DFT results

Formula & Case & Method & Remark & Result \\
\hline
2H-WSe$_{2}$ & ($\mathrm{V_{W}}$–$\mathrm{P_{Se}}$) defect complex & HSE06 hybrid DFT & P_Se–v_W(+1) can rearrange into a lower defect; P_Se–v_W can rearrange into a lower defect & pairing energy ($\mathrm{P_{Se}}^{0}$ + $\mathrm{V_{W}}^{0}$ + h⁺ → ($\mathrm{P_{Se}}$–$\mathrm{V_{W}}$)$^{+1}$, isolated defects minus complex) 0.86 eV \\
ZnO & ($\mathrm{S_{O}}$–$\mathrm{Mg_{Zn}}$) defect complex & PBE0 & the host may rearrange around S_O(+2) & pairing energy ($\mathrm{Mg_{Zn}}^{0}$ + $\mathrm{S_{O}}^{+2}$ → ($\mathrm{Mg_{Zn}}$–$\mathrm{S_{O}}$)$^{+2}$, isolated defects minus complex) -0.34 eV \\